With BLYP, we obtain for Pb3SnSe2Te2 (P4/mmm, tetragonal) a volume of the conventional unit cell of 281.4 Å³ and a number of formula units Z of 1.
With r2SCAN+U, we obtain for KNaNi2O4 (Cmcm, orthorhombic) a unit cell volume of 344.6 Å³ and a number of formula units Z of 4.